Simulation summary

Calculations on a Pt (111) coating on Li$_2$O (111) with r2SCAN+rVV10 with HSE06 band edges yield an electron barrier of 5.47 eV.

With DD-RSH-CAM with spin-orbit coupling, we obtain for indium germanate (Fd$\bar{3}$m, #227) a calculated excess of the least direct gap over the band gap by DD-RSH-CAM of 0.00 eV.

Calculations on Al$_{0.875}$In$_{0.125}$N/Ga$_{0.625}$Al$_{0.375}$N on a (0001) AlN substrate with HSE06 + SOC yield an electron barrier from the first layer into the second of -0.147 eV, a calculated first layer's gap of 4.462 eV and a calculated second layer's gap of 4.133 eV.

With DFT-r2SCAN, we obtain for MgCoGa$_2$(1 1 2) (Cmcm, #63) (non-spin-polarized) a surface energy of 1.16 J/m2.

With rVV10, we obtain for NiMnO$_2$F$_2$ (Cmmm, #65) (remark: not the ground state) a formation energy of -1.71 eV/atom.

Calculations on InCdTiCl$_6$(11$\bar{2}$0) (P312, #149) (13.2 Å thick layer) with HSEsol yield a net magnetic moment of 0.11 μB/atom.

Calculations on barium cobalt vanadate (I4$_1$/acd, #142) with r2SCAN+U yield an energy above hull of 0.0 meV/atom and a density of 4.93 g/cm³.

Calculations on KUI2Br8 (P-1) with r2SCAN+rVV10 yield an electron mass (at 20° from the normal to the ac plane) of 1.4 m_e and an electron mass (at 17° from a) of 27 m_e.

Calculations on TaNbCo$_3$Cu (R3m, #160) (biaxially strained by +3% in the (0001) plane) with DFT-r2SCAN yield a volume of 13.1 Å³/atom.

With DFT-r2SCAN, we obtain for LiCa2MnH6 (Fm-3m) a formation energy of -0.54 eV/atom.

Calculations on Mo$_2$Al (I4/mmm, #139) with EAM (force field) (remark: doubtful: it relaxed to a cell whose proportions differ from the given one's by over 8%) yield a lowest optical phonon at the zone centre (negative if imaginary) of 154.6 cm⁻¹.

With r2SCAN+rVV10, we obtain for a Cd (0001) coating on polar orthorhombic hafnia-type HfO$_2$ (210) (remark: this method failed a lab check: a work of adhesion's change between two substrates) a work of separation of 0.750 J/m², a work of adhesion (at most twice the metal's surface energy) of 0.747 J/m² and a contact angle of 51.3 degrees.

Calculations on α-As2Te3 (C2/m) with vdW-DF-cx yield an isotropic Poisson's ratio of 0.217, an elastic constant C11 of 57.7 GPa, an elastic constant C12 of 11.3 GPa and an elastic constant C13 of 14.8 GPa.

Calculations on NaCuTeSe$_3$ (P2$_1$/m, #11) with r2SCAN+rVV10 yield a states at the Fermi level per eV per atom of its element (Cu 3d) of 0.22, a states at the Fermi level per eV per atom of its element (Te 5s) of 0.001, a states at the Fermi level per eV per atom of its element (Te 5p) of 0.082 and a states at the Fermi level per eV per atom of its element (Se 4p) of 0.12.

Calculations on COTe (R3m) with HSE06+D3 yield a mean electron effective mass of 1.14 m_e.

Calculations on Ta2V3Co (R-3m) with DFT-r2SCAN yield an interband ε2 (3 eV) of 18 and an interband ε2 (5 eV) of 13.

With r2SCAN+rVV10, we obtain for Ba$_2$PdAs$_2$(1 0 0) (C2/m, #12) (outermost layer Ba, subsurface As) a work function of 1.59 eV.

With PET-OMAD-S (machine-learned potential), we obtain for ordered Ta$_{0.5}$Nb$_{0.5}$Pt$_4$ (Cmmm, #65) a bulk modulus of 256 GPa.

With r2SCAN with HSE06 band edges, we obtain for a Ta$_{\mathrm{Li}}$ center in Li$_8$Ta$_2$O$_9$ (P$\bar{1}$, #2) (lattice site 2i, frac. coords [0.29, 0.63, 0.05]) (remark: further charges may be stable) a transition level above valence band (+2/0) of 4.59 eV and a transition level below conduction band (+2/0) of 0.98 eV.

Calculations on Li$_5$OsO$_5$ (C2/m, #12) with DFT-HSE06 yield a calculated band gap of 2.73 eV.

Calculations on Sc$_2$Ir (Pnma, #62) with DFT-r2SCAN yield an electrons per atom (filled shells, Sc 3d) of 1.8, a band centre from the Fermi level (filled shells, Sc 3d) of -2.14 eV, an electrons per atom (filled shells, Ir 5d) of 8.2 and a band centre from the Fermi level (filled shells, Ir 5d) of -2.87 eV.

With r2SCAN+rVV10, we obtain for a CeO$_2$ (111) (Fm$\bar{3}$m)/MgPSe$_3$ (0001) (R$\bar{3}$) junction a work of separation of 0.411 J/m², a shortest distance across of 3.39 Å and an interface dipole of 0.412 eV.

Calculations on BeTe (110) with a TiSi$_2$ overlayer with DFT-r2SCAN yield an interface energy of 1.20 J/m².

With DFT-r2SCAN, we obtain for ScHfFeNi (P4mm, #99) a nearest neighbours (Hf–Fe) of 2.66 Å, a nearest neighbours (Hf–Ni) of 2.72 Å and a nearest neighbours (Sc–Fe) of 2.76 Å.